According to DFT-r2SCAN, a neutral missing Bi atom (v(Bi)) in Pd₆AgBi [P4/mmm, no. 123] (32-site supercell, all Δμ = 0 relative to the elemental phases) has an E_form of 2.88 eV.
At the MACE-MPA-0+D3(BJ) (machine-learned potential) level, neutral Al on the Ga site (Al(Ga)) (site 1 of 2) in Ga₃AlN₄ [I4̄2m, no. 121] (32-site supercell, all Δμ = 0 relative to the elemental phases) shows an E_form of -1.83 eV.
At the DFT-r2SCAN level, a neutral missing Mn atom (v(Mn)) in La₄Cu₆MnS₁₀ [P1̄, no. 2] (Mn-rich growth conditions) shows an E_form of 2.14 eV.
According to rMS-RPBEl, a neutral C interstitial in LaScNi2Sn2 [C2/m] (24-atom cell, from the pure elements) (remark: doubtful: it includes the strain energy of another functional's geometry) has an E_form of 1.67 eV.